Simulation summary

compound & case & functional & vacuum work function [eV] \\
\hline
In2 Pd1 & (010)-oriented film, approximately 7 Å in thickness, {100}-oriented in the parent tetragonal frame, gold in place of the outermost indium & WC & 4.7 \\
NiAs-type chromium(II) telluride & (10-10) face, 3.5 Å thick layer & DFT-PBEsol & 4.6 \\
β-Ni$_{3}$Sb & (110) face, without spin polarization & r2SCAN+rVV10 & 4.8 \\